MnPd7 in Fm-3m by r2SCAN meta-GGA => volume per atom 14.9 Å³/atom